At the r2SCAN meta-GGA level, ScZr2In (I4/mmm, #139) shows a unit cell volume (Z = 2) of 180.2 Å³. According to DFT-LDA, InGa3Sb3As (Cm) has a unit cell volume of 443.4 Å³, a number of atoms in the cell of 16 and a volume per atom of 27.71 Å³. At the DFT (PBE) level, AgIn (Pm-3m, #221) shows a unit-cell volume (2 atoms) of 42.91 Å³. At the PET-MAD-S 1.6 (machine-learned potential) level, In4AsSb3 (P-4m2, #115) shows a volume of the conventional unit cell of 265.8 Å³ and a number of atoms in the cell of 8. At the r2SCAN meta-GGA level, UTaC2 (R-3m) shows a unit cell volume (hexagonal axes, Z = 3) of 155.3 Å³. According to r2SCAN meta-GGA, RuBe2 (P63/mmc, #194) has a unit-cell volume (Z = 4) of 113.8 Å³. According to SevenNet-0 (machine-learned potential), Sn5Ga3 (R-3m) (remark: doubtful: it relaxed to a cell whose proportions differ from the given one's by over 8%) has a unit cell volume (hexagonal axes) of 608.2 Å³ and a number of atoms in the cell of 24. According to r2SCAN+rVV10, Li5InTe4 (P-42m, #111) has a unit cell volume of 268.2 Å³ and a number of atoms in the cell of 10. According to r2SCAN meta-GGA, FeSi-type PdGa has a conventional cell volume (8 atoms) of 118.0 Å³ and a volume per atom of 14.75 Å³. At the r2SCAN+rVV10 level, TeSe2 (P-3m1) shows a cell volume (Z = 1) of 82.29 Å³ and a volume per atom of 27.43 Å³. At the r2SCAN meta-GGA level, Zn4Ga4Sn (C2/m, #12) shows a conventional cell volume of 318.6 Å³ and a number of formula units Z of 2. At the PBE+D3(BJ) level, InSn (P4/mmm, #123) shows a cell volume V of 54.04 Å³ and a number of formula units Z of 1. According to vdW-DF-cx, rock-salt HfC (Fm-3m) has a volume of the unit cell of 99.08 Å³, a number of formula units Z of 4 and a volume per atom of 12.39 Å³. According to DFT (PBEsol), Al4SbPAs2 (Pm) has a conventional cell volume of 190.1 Å³ and a number of atoms in the cell of 8. According to r2SCAN meta-GGA, BaCo2(PO4)2 (R-3, #148) has a unit-cell volume (hexagonal axes, Z = 3) of 473.5 Å³ and a volume per atom of 12.14 Å³. According to DFT (PBE), chalcopyrite copper aluminum diselenide (I-42d, #122) has a unit-cell volume of 356.4 Å³ and a number of atoms in the cell of 16. According to HSE06 hybrid DFT, PbCdSTe (R3m, #160) has a volume of the unit cell (hexagonal axes, Z = 6) of 650.3 Å³. At the r2SCAN meta-GGA level, eta-AuSn4 (Ccce, #68) shows a unit cell volume (20 atoms) of 510.7 Å³. According to HSE06 hybrid DFT, scheelite lithium lutetium fluoride has a unit cell volume (24 atoms) of 279.4 Å³ and a volume per atom of 11.64 Å³. At the DFT (PBEsol) level, ThNp3O4Se4 (I4mm) shows a volume of the unit cell of 414.1 Å³ and a number of formula units Z of 2. According to r2SCAN meta-GGA, AgSbF8 (C2/m, #12) has a unit cell volume of 288.4 Å³, a number of formula units Z of 2 and a volume per atom of 14.42 Å³. According to r2SCAN meta-GGA, CuGe2As3 (Imm2, #44) has a conventional cell volume (Z = 2) of 264.0 Å³. According to SevenNet-l3i5 (machine-learned potential), HfSiO4 (Pmma) has a unit cell volume (12 atoms) of 276.8 Å³. According to PBE+D3(BJ), AgSiF6 (P-1, #2) has a unit-cell volume of 100.0 Å³ and a number of formula units Z of 1.